Calculated properties

Task: estimate the r²SCAN result for RbNdTa2O6 (space group R-3m).
Answer: cell volume V (hexagonal axes) 464.1 Å³ and number of atoms in the cell 30

Q: What does EAM (force field) give for hcp Ag (space group P63/mmc)?
A: The unit cell volume is 34.43 Å³ and the number of atoms in the cell is 2.

Task: estimate the HSE result for YSc3CNS2 (space group C2/m).
Answer: cell volume V (Z = 4) 498.7 Å³

Task: estimate the DFT-LDA result for B2 MnV.
Answer: unit cell volume 22.33 Å³ and number of formula units Z 1

Task: estimate the SevenNet-0 (machine-learned potential) result for chalcopyrite MgSnAs2 (space group I-42d).
Answer: unit cell volume 458.8 Å³, number of atoms in the cell 16 and volume per atom 28.68 Å³

Task: estimate the r²SCAN result for BaCuFeO3 (space group C2/c).
Answer: unit cell volume 359.5 Å³ and number of atoms in the cell 24

Task: estimate the r²SCAN result for NaRuGe (space group I-42m).
Answer: cell volume V (24 atoms) 452.2 Å³

Task: estimate the GGA-PBEsol result for GdOBr (space group P4/nmm).
Answer: cell volume 122.4 Å³, number of formula units Z 2 and volume per atom 20.40 Å³

Q: What does CHGNet 0.3.0 (machine-learned potential) give for Cd3HgTe4 (space group Amm2)?
A: The cell volume V (16 atoms) is 586.7 Å³.

Task: estimate the r2SCAN+rVV10 result for Ti3C2Si (space group P63/mmc).
Answer: volume of the unit cell (12 atoms) 143.3 Å³

Task: estimate the GGA-PBEsol result for MgLi5P (space group P4/mmm).
Answer: unit cell volume 127.6 Å³ and number of atoms in the cell 7

Task: estimate the MS-PBEl result for D022 NbAl3 (space group I4/mmm).
Answer: conventional cell volume 127.5 Å³, number of atoms in the cell 8 and volume per atom 15.94 Å³

Q: What does r2SCAN+rVV10 give for CaScSbTe (space group P63mc)?
A: The volume of the unit cell (Z = 2) is 229.8 Å³ and the volume per atom is 28.72 Å³.

Q: What does GGA-PBEsol give for NaSe (space group P-1)?
A: The unit cell volume is 108.6 Å³, the number of atoms in the cell is 4 and the volume per atom is 27.14 Å³.

Task: estimate the r2SCAN+D3(BJ)-ATM result for anatase TiO2 (space group I41/amd).
Answer: unit cell volume 136.0 Å³ and number of atoms in the cell 12

Q: What does r²SCAN give for CaSm2Ni2 (space group R-3m)?
A: The volume of the unit cell (hexagonal axes) is 417.0 Å³ and the number of formula units Z is 3.